[SevenNet-l3i5 (machine-learned potential)] trigonal La2NOCl in P3m1: cell volume V = 108.1 Å³, number of atoms in the cell = 5
[GGA-PBE] anti-ThCr2Si2-type La2BiO2: cell volume V = 239.5 Å³, number of formula units Z = 2
[GGA-PBEsol] inverse perovskite Sc3InN: cell volume V (5 atoms) = 86.93 Å³, volume per atom = 17.39 Å³
[LDA] PtZrSe3Te in P3m1: cell volume V (6 atoms) = 133.7 Å³
[PET-MAD-S 1.6 (machine-learned potential)] tetragonal Cd2SnPbAs4 in I-42m: cell volume V = 465.8 Å³, number of formula units Z = 2, volume per atom = 29.11 Å³
[r²SCAN] orthorhombic GeSi2O6 in C222: cell volume V = 261.4 Å³, number of formula units Z = 2
[r²SCAN] orthorhombic Zr3ZnN in Cmcm: cell volume V (Z = 4) = 342.0 Å³
[MACE-MPA-0 (machine-learned potential)] tetragonal Mg2GdAg in I4/mmm: cell volume V (8 atoms) = 180.5 Å³
[r2SCAN+rVV10] rhombohedral Cs4GeBr3Cl3 in R3c: cell volume V (hexagonal axes, 66 atoms) = 2571 Å³
[GGA-PBE] monoclinic Ag2AuSn in Pm: cell volume V (8 atoms) = 155.6 Å³
[r²SCAN] HfTiTa2N4 in P2/m: cell volume V = 84.88 Å³, number of formula units Z = 1
[HSEsol] tetragonal AuZn in P4/nmm: cell volume V = 62.76 Å³, number of formula units Z = 2
[GGA-PBEsol] monoclinic Ti3ZrO8 in Pm: cell volume V = 210.2 Å³, number of formula units Z = 1
[MS2] trigonal GaAlPSb in P3m1: cell volume V = 98.95 Å³, number of formula units Z = 1
[PET-OMAD-S (machine-learned potential)] tetragonal ordered ZrSiSe0.25S0.75 in I4mm: cell volume V (24 atoms) = 405.9 Å³, volume per atom = 16.91 Å³
[r²SCAN] monoclinic Ba2Sr3Ca4 in C2/m: cell volume V (Z = 2) = 940.1 Å³, volume per atom = 52.23 Å³
[HSE06] SrAl2P2 in R-3m: cell volume V (hexagonal axes) = 341.0 Å³, number of formula units Z = 3
[GGA-PBEsol] monoclinic ScInTe2 in C2/m: cell volume V = 232.0 Å³, number of formula units Z = 2, volume per atom = 29.00 Å³
[r²SCAN] Sc2NiSi2 in C2/m: cell volume V (20 atoms) = 322.2 Å³, volume per atom = 16.11 Å³
[HSE06] triclinic CdGa2S3Se in P1: cell volume V = 167.5 Å³, number of atoms in the cell = 7
[mBEEF] AgTlO2 in C2/m: cell volume V = 132.7 Å³, number of atoms in the cell = 8
[PET-OMat-S (machine-learned potential)] Cs3KAg2Bi2 in Pm: cell volume V = 354.5 Å³, number of formula units Z = 1
[GGA-PBEsol] rhombohedral Cd4Te3Se in R3m: cell volume V (hexagonal axes) = 624.4 Å³, number of formula units Z = 3
[r²SCAN] Ca2Rh5GeSi2 in P4/mbm: cell volume V (Z = 2) = 316.0 Å³
[PET-OMat-S (machine-learned potential)] orthorhombic Ru6Zn5P in Immm: cell volume V (24 atoms) = 327.4 Å³, volume per atom = 13.64 Å³
[LDA] tetragonal ZnSnBi2 in I-42d: cell volume V = 524.5 Å³, number of atoms in the cell = 16
[r²SCAN] tetragonal CaCl2F8 in I422: cell volume V (Z = 2) = 317.0 Å³
[HSEsol] orthorhombic NiAg5 in Cmmm: cell volume V = 188.4 Å³, number of formula units Z = 2
[r²SCAN] hexagonal Mg3Y3CuSi2 in P-62m: cell volume V = 191.0 Å³, number of atoms in the cell = 9
[r2SCAN+rVV10] monoclinic Zn3Al2Te6 in C2: cell volume V = 649.4 Å³, number of atoms in the cell = 22
[GGA-PBEsol] orthorhombic MgNi2 in Pnma: cell volume V = 147.1 Å³, number of formula units Z = 4, volume per atom = 12.26 Å³
[r²SCAN] orthorhombic CdZn3S2Se2 in Amm2: cell volume V = 360.5 Å³, number of formula units Z = 2